{"compound": "ZnO", "space_group": "F-43m", "system": "+2.4% biaxial strain in the (001) plane", "method": "PBE+D3", "lowest optical phonon at the zone centre (negative if imaginary) [cm⁻¹]": 366.4}
{"compound": "MoWCSi", "space_group": "#156", "method": "PET-MAD-S 1.6 (machine-learned potential)", "lowest optical phonon at the zone centre (negative if imaginary) [cm⁻¹]": 160.8}
{"compound": "Ru2Nb4CN", "space_group": "#164", "method": "DFT-PBEsol", "lowest optical phonon at the zone centre (negative if imaginary) [cm⁻¹]": 48.30, "resistivity from phonons at 300 K (in the basal plane) [μΩ cm]": 49.12, "resistivity from phonons at 300 K (along c) [μΩ cm]": 90.62, "electron-phonon coupling constant λ": 1.052, "electrons' mean free path at 300 K [nm]": 1.805}
{"compound": "Co6TiTa", "space_group": "#187", "method": "DFT-r2SCAN", "lowest optical phonon at the zone centre (negative if imaginary) [cm⁻¹]": 126.4}
{"compound": "AlAu2Hf", "space_group": "#225", "method": "PET-OMAD-S (machine-learned potential)", "lowest optical phonon at the zone centre (negative if imaginary) [cm⁻¹]": 80.14}
{"compound": "ZrNbC2", "space_group": "P-3m1", "method": "DFT-r2SCAN", "lowest optical phonon at the zone centre (negative if imaginary) [cm⁻¹]": -33.60}
{"compound": "6H-SiC", "space_group": "P63mc", "system": "-1.5% uniaxial strain along [0001]", "method": "DFT-PBEsol", "lowest optical phonon at the zone centre (negative if imaginary) [cm⁻¹]": 140.1, "mean lattice thermal conductivity at 300 K [W/(m K)]": 384.6, "lattice thermal conductivity across the c axis at 300 K [W/(m K)]": 433.8, "lattice thermal conductivity along the c axis at 300 K [W/(m K)]": 286.2, "mean lattice thermal conductivity at 300 K with a single isotope of each element [W/(m K)]": 435.4, "observed": "unstrained SiC (6H, P63mc): thermal conductivity = 4.9 W/(cm K) (300 K), thermal conductivity = 4.9 W/(cm K) (in the basal plane, 298 K), thermal conductivity = 273 W/(m K) (single crystal, along c, 300 K, semi-insulating)"}
{"compound": "ordered Sn0.5Ge0.25Si0.25", "space_group": "#115", "method": "GFN1-xTB (tight binding)", "lowest optical phonon at the zone centre (negative if imaginary) [cm⁻¹]": 19.31}
{"compound": "ordered Ge0.1Si0.9", "space_group": "#82", "method": "DFT-PBE", "lowest optical phonon at the zone centre (negative if imaginary) [cm⁻¹]": 149.1, "mean electronic relative permittivity": 13.37, "long-wavelength refractive index (mean over directions)": 3.656}
{"compound": "Ge3C", "space_group": "#115", "method": "PET-OMAD-S (machine-learned potential)", "lowest optical phonon at the zone centre (negative if imaginary) [cm⁻¹]": 118.3}
{"compound": "NiRhAl2", "space_group": "P4/mmm", "method": "DFT-PBEsol", "lowest optical phonon at the zone centre (negative if imaginary) [cm⁻¹]": 154.2, "resistivity from phonons at 300 K (in the basal plane) [μΩ cm]": 9.256, "resistivity from phonons at 300 K (along c) [μΩ cm]": 11.39, "electron-phonon coupling constant λ": 0.266, "electrons' mean free path at 300 K [nm]": 17.84}
{"compound": "ordered Ga0.5In0.5N", "space_group": "#156", "method": "DFT-PBEsol", "lowest optical phonon at the zone centre (negative if imaginary) [cm⁻¹]": 64.06, "mean lattice thermal conductivity at 300 K [W/(m K)]": 58.16, "lattice thermal conductivity across the c axis at 300 K [W/(m K)]": 67.86, "lattice thermal conductivity along the c axis at 300 K [W/(m K)]": 38.76, "mean lattice thermal conductivity at 300 K with a single isotope of each element [W/(m K)]": 60.80}
{"compound": "NbZrCN", "space_group": "#109", "method": "DFT-PBEsol", "lowest optical phonon at the zone centre (negative if imaginary) [cm⁻¹]": 156.9, "resistivity from phonons at 300 K (in the basal plane) [μΩ cm]": 22.70, "resistivity from phonons at 300 K (along c) [μΩ cm]": 62.69, "electron-phonon coupling constant λ": 0.863, "electrons' mean free path at 300 K [nm]": 3.308}
{"compound": "HgZn2SeTe2", "space_group": "#119", "method": "DFT-PBEsol", "lowest optical phonon at the zone centre (negative if imaginary) [cm⁻¹]": 27.62, "mean lattice thermal conductivity at 300 K [W/(m K)]": 1.949, "lattice thermal conductivity across the c axis at 300 K [W/(m K)]": 2.386, "mean lattice thermal conductivity at 300 K with a single isotope of each element [W/(m K)]": 1.970}
{"compound": "β-tin", "system": "-1.6% biaxial strain in the (001) plane", "method": "GFN1-xTB (tight binding)", "lowest optical phonon at the zone centre (negative if imaginary) [cm⁻¹]": -53.55}
{"compound": "tetradymite-type Sb2SeTe2", "system": "+2.25% uniaxial strain along [11-20]", "method": "SevenNet-0+D3(BJ) (machine-learned potential)", "lowest optical phonon at the zone centre (negative if imaginary) [cm⁻¹]": 42.74}